When GeS(001) on cubic CdS(110) is calculated with r2SCAN+rVV10 with HSE06 band edges, the valence band lineup (GeS measured from CdS) is 1.48 eV and the conduction band lineup (GeS measured from CdS) is 1.05 eV.
We ran r2SCAN+rVV10 on Ba$_2$RhPd$_3$Bi$_4$ in P$\bar{4}$m2 and found that its σ$_{abs}$/V for a small spherical nanoparticle in water at λ = 400–700 nm is 25 μm²/μm³ and its σ$_{abs}$/V for a small spherical nanoparticle in water at λ = 700–1350 nm is 7.7 μm²/μm³.
When Pb on Bi's site in YBiSe3 in P21/m (in the growth that favours it most) is calculated with r2SCAN+rVV10 with HSE06 band edges, the formation energy at the VBM for charge state -1 is 1.10 eV.
When RbNa$_2$In$_3$Br$_6$ in C2/m is calculated with r2SCAN+rVV10, the hull distance is 61 meV/atom, the crystal binding energy relative to isolated atoms is 2.91 eV per atom and the ρ is 4.02 g cm⁻³.